Within DFT-r2SCAN, the barium calcium copper nitride BaCa₄Cu₂N₄ (P4/ncc) is found to have an entropy of lattice vibrations at 50 K of 24 J/(mol K), an entropy of lattice vibrations at 100 K of 82 J/(mol K), an entropy of lattice vibrations at 200 K of 196 J/(mol K), an entropy of lattice vibrations at 298 K of 284 J/(mol K), an entropy of lattice vibrations at 600 K of 459 J/(mol K) and an entropy of lattice vibrations at 1000 K of 595 J/(mol K).
Within DFT-r2SCAN, CmCl₃ (P6₃/m) is found to have an entropy of lattice vibrations at 50 K of 0.54 k_B per atom, an entropy of lattice vibrations at 100 K of 1.54 k_B per atom, an entropy of lattice vibrations at 200 K of 3.19 k_B per atom, an entropy of lattice vibrations at 298 K of 4.29 k_B per atom, an entropy of lattice vibrations at 600 K of 6.33 k_B per atom and an entropy of lattice vibrations at 1000 K of 7.85 k_B per atom.
the V-Pd-Au compound VPd₃Au₁₂ (P4/mmm) was studied in DFT-r2SCAN, where its ΔE_hull equals 28 meV per atom, its crystal binding energy relative to isolated atoms equals 3.70 eV per atom, its density of states at the Fermi energy equals 0.48 per eV per atom, its unrenormalized Sommerfeld coefficient γ0 equals 18.1 mJ/(mol K²), its theoretical density equals 16.82 g/cm³ and its formation energy E_f calculated with spin–orbit coupling (SOC) equals -0.087 eV per atom.
Zr2RhCo (R-3m) was studied in PBEsol+DMFT, where its electronic specific heat coefficient Cel/T equals 15.720 mJ/(mol K²).